DFT results

At the r2SCAN+rVV10 shifted to the HSE06 gap level, CdO8Te2U (C2/m) shows a refractive index at 589 nm (at 53° from a) of 1.95, a refractive index at 589 nm (along b) of 2.04 and a refractive index at 589 nm (at 32° from c) of 2.15.

At the r2SCAN+rVV10 shifted to the HSE06 gap level, NaZn(OH)3·3H2O (P-1) shows a refractive index at 589 nm (at 32° from a) of 1.50, a refractive index at 589 nm (at 54° from b) of 1.52 and a refractive index at 589 nm (at 36° from b) of 1.53.

According to r2SCAN+U shifted to the HSE06 gap, Ga2MnO8W (Cmmm) has a refractive index at 589 nm (along a) of 2.57, a refractive index at 589 nm (along b) of 2.26 and a refractive index at 589 nm (along c) of 2.57.

At the r2SCAN+U shifted to the HSE06 gap level, MnMoNbO6 (P42nm) shows a refractive index at 589 nm (across c) of 3.59 and a refractive index at 589 nm (along c) of 2.64.

At the r2SCAN+rVV10 shifted to the HSE06 gap level, Cl4F2PtRb2 (I4/mmm) shows a refractive index at 589 nm (across c) of 1.93 and a refractive index at 589 nm (along c) of 1.70.

At the r2SCAN shifted to the HSE06 gap level, F10SrTi2 (C2/c) shows a refractive index at 589 nm (at 3° from a) of 1.61, a refractive index at 589 nm (nearly perpendicular to the ab plane) of 1.64 and a refractive index at 589 nm (along b) of 1.65.

According to r2SCAN+rVV10 shifted to the HSE06 gap, Mo2Se2Te4W (P3m1) has a refractive index at 589 nm (across c) of 5.02 and a refractive index at 589 nm (along c) of 3.78.

At the r2SCAN shifted to the HSE06 gap+SOC level, BiKTe2 (R-3m) shows a refractive index at 589 nm (across c) of 4.00 and a refractive index at 589 nm (along c) of 3.88.

According to r2SCAN+U shifted to the HSE06 gap, perovskite MnO3Sn (Pnma) has a refractive index at 589 nm (along a) of 2.06, a refractive index at 589 nm (along b) of 2.06 and a refractive index at 589 nm (along c) of 2.07.

According to r2SCAN+rVV10 shifted to the HSE06 gap, AuCs4H3 (Pmmm) has a refractive index at 589 nm (along a) of 1.97, a refractive index at 589 nm (along b) of 1.96 and a refractive index at 589 nm (along c) of 1.95.

According to r2SCAN+rVV10 shifted to the HSE06 gap, C10H10CrO5S (P-1) has a refractive index at 589 nm (at 30° from a) of 1.89, a refractive index at 589 nm (at 33° from b) of 1.94 and a refractive index at 589 nm (at 50° from c) of 2.10.

At the r2SCAN shifted to the HSE06 gap+SOC level, Bi2CaK2Mg (P-4m2) shows a refractive index at 589 nm (across c) of 3.57 and a refractive index at 589 nm (along c) of 3.53.

According to r2SCAN+rVV10 shifted to the HSE06 gap, C6H4N2O5 (P212121) has a refractive index at 589 nm (along a) of 2.28, a refractive index at 589 nm (along b) of 1.82 and a refractive index at 589 nm (along c) of 1.96.

According to r2SCAN+rVV10 shifted to the HSE06 gap, NpRbTe3Zn (Cmcm) has a refractive index at 589 nm (along a) of 2.43, a refractive index at 589 nm (along b) of 2.61 and a refractive index at 589 nm (along c) of 2.96.

According to r2SCAN+U shifted to the HSE06 gap, BiCa2MnO6 (C2/m) has a refractive index at 589 nm (along b) of 2.36, a refractive index at 589 nm (along c) of 2.41 and a refractive index at 589 nm (perpendicular to the bc plane) of 2.80.

According to r2SCAN shifted to the HSE06 gap, Cu2F8TlY (I422) has a refractive index at 589 nm (across c) of 1.63 and a refractive index at 589 nm (along c) of 1.65.

According to r2SCAN shifted to the HSE06 gap, YCuMgSe3 (P21/m) has a refractive index at 589 nm (at 38° from a) of 2.86, a refractive index at 589 nm (along b) of 3.04 and a refractive index at 589 nm (at 25° from c) of 3.06.

At the r2SCAN shifted to the HSE06 gap level, Li2Mo2O10Pu (P-1) shows a refractive index at 589 nm (at 24° from a) of 1.91, a refractive index at 589 nm (at 37° from b) of 1.94 and a refractive index at 589 nm (at 27° from c) of 2.00.

At the r2SCAN shifted to the HSE06 gap level, F6LiPtTl (P-31c) shows a refractive index at 589 nm (across c) of 1.70 and a refractive index at 589 nm (along c) of 1.72.

According to r2SCAN shifted to the HSE06 gap, CsCaCuH4 (P21/m) has a refractive index at 589 nm (at 27° from c) of 2.00, a refractive index at 589 nm (along b) of 2.03 and a refractive index at 589 nm (at 19° from a) of 2.03.

At the r2SCAN shifted to the HSE06 gap level, ClF2Nd (Cmcm) shows a refractive index at 589 nm (along a) of 1.75, a refractive index at 589 nm (along b) of 1.80 and a refractive index at 589 nm (along c) of 1.69.

At the r2SCAN shifted to the HSE06 gap+SOC level, Cl6InPbSc (P312) shows a refractive index at 589 nm (across c) of 2.04 and a refractive index at 589 nm (along c) of 1.97.

At the r2SCAN shifted to the HSE06 gap level, Ge2O6Sn (C2/c) shows a refractive index at 589 nm (nearly perpendicular to the ab plane) of 1.78, a refractive index at 589 nm (along b) of 1.78 and a refractive index at 589 nm (at 4° from a) of 1.80.

At the r2SCAN+rVV10 shifted to the HSE06 gap level, AtBa2N (R-3m) shows a refractive index at 589 nm (across c) of 2.59 and a refractive index at 589 nm (along c) of 2.61.

According to r2SCAN shifted to the HSE06 gap+SOC, Bi2Cl6F3Rb3 (P-3m1) has a refractive index at 589 nm (across c) of 1.89 and a refractive index at 589 nm (along c) of 1.87.

At the r2SCAN shifted to the HSE06 gap level, LiCdScCl6 (P-31c) shows a refractive index at 589 nm (across c) of 1.86 and a refractive index at 589 nm (along c) of 1.83.

At the r2SCAN+rVV10 shifted to the HSE06 gap level, CsBeP (C2/m) shows a refractive index at 589 nm (at 30° from c) of 2.25, a refractive index at 589 nm (at 47° from a) of 2.66 and a refractive index at 589 nm (along b) of 2.83.

According to r2SCAN shifted to the HSE06 gap+SOC, Ba2BiNa2Sb (P-6m2) has a refractive index at 589 nm (across c) of 3.51 and a refractive index at 589 nm (along c) of 3.64.

At the r2SCAN+rVV10 shifted to the HSE06 gap level, C6H10Cl2N2 (P-1) shows a refractive index at 589 nm (at 28° from a) of 1.63, a refractive index at 589 nm (nearly perpendicular to the ac plane) of 1.84 and a refractive index at 589 nm (at 7° from c) of 1.88.

According to r2SCAN shifted to the HSE06 gap, BiLaO6Sr2 (R-3) has a refractive index at 589 nm (across c) of 2.04 and a refractive index at 589 nm (along c) of 2.01.

At the r2SCAN+rVV10 shifted to the HSE06 gap level, Rb4MgBr6 (R-3c) shows a refractive index at 589 nm (across c) of 1.70 and a refractive index at 589 nm (along c) of 1.71.

At the r2SCAN+U+rVV10 shifted to the HSE06 gap level, CrFO (Pmmn) shows a refractive index at 589 nm (along a) of 1.97, a refractive index at 589 nm (along b) of 2.10 and a refractive index at 589 nm (along c) of 1.83.